Computed values

[HSE06 hybrid DFT] HgCd(CO3)2 [R-3]: unit cell volume (hexagonal axes) = 360.0 Å³, number of formula units Z = 3
[rigid-ion Morse (force field)] ordered Sn0.25Si0.75O2 [C2/m]: unit cell volume = 220.1 Å³, number of atoms in the cell = 24, volume per atom = 9.170 Å³
[GGA-PBE] LiLuO2 [R-3m]: unit cell volume (hexagonal axes, Z = 3) = 141.8 Å³
[r2SCAN meta-GGA] TaNb5As6 [Amm2]: unit cell volume (24 atoms) = 421.5 Å³